According to r²SCAN+rVV10, gallium molybdenum telluride (Ga₃Mo₄Te₁₁) (space group P321, No. 150) has a net magnetic moment per formula unit of 0.00 μB.

At the DFT-r2SCAN level, OsRu₃LaNaAs₄ (space group P2, No. 3) shows a net magnetic moment per formula unit of 0.00 μB.

According to DFT-r2SCAN, Zr8N7 (space group Fm-3m) has a net magnetic moment per formula unit of 0.00 μB.

According to DFT-r2SCAN, Tl2Cu2MnS4 (space group C2/m) has a net magnetic moment per formula unit of 3.61 μB.

At the optB86b-vdW level, TaTe2 (space group R-3c) shows a net magnetic moment per formula unit of 0.00 μB.

According to DFT-PBEsol, the Fe-In compound FeIn (space group Pm-3m, No. 221) (remark: another spin order may be lower) has a net magnetic moment per formula unit of 2.00 μB.

According to DFT-r2SCAN, Ca2NiPd2 (space group Immm) has a net magnetic moment per formula unit of 0.00 μB.

At the DFT-r2SCAN level, AcSnGe (space group Imma) shows a net magnetic moment per formula unit of 0.00 μB.

At the DFT-r2SCAN level, strontium ruthenium iron oxide (SrRuFeO₆) (space group P312, No. 149) (remark: other calculations of this phase find no net moment) shows a net magnetic moment per formula unit of 6.00 μB.

At the r²SCAN+rVV10 level, the La-In-Ga compound La₆InGa (space group Pm, No. 6) shows a net magnetic moment per formula unit of 0.00 μB.

At the DFT-r2SCAN level, titanium manganese cobalt boride (Ti₂MnCo₅B₂) (space group P4/mbm, No. 127) shows a net magnetic moment per formula unit of 5.4 μB.

According to DFT-r2SCAN, thallium barium nitride (TlBa₃N₃) (space group P6₃/m, No. 176) has a net magnetic moment per formula unit of 0.00 μB.

At the PBEsol+SOC level, Zn₂Fe₂La₄BC (space group I4/mmm, No. 139) (remark: another spin order may be lower) shows a net magnetic moment per formula unit of 0.56 μB.

According to r²SCAN+rVV10, the Ti-W-Co-Cu compound TiWCoCu (space group Pm, No. 6) (remark: another spin order may be lower) has a net magnetic moment per formula unit of 0.74 μB.

According to DFT-r2SCAN, the Gd-Ni-Ga compound GdNiGa₃ (space group I4mm, No. 107) has a net magnetic moment per formula unit of 0.00 μB.

According to r²SCAN+U+rVV10, Ti₂I₅Br (space group Amm2, No. 38) has a net magnetic moment per formula unit of 0.00 μB.